formula; space group; method; volume of the unit cell [Å³]; number of formula units Z; volume per atom [Å³]
Nb4Si3GeSe4; I-42m; LDA; 428.0; 2; 17.83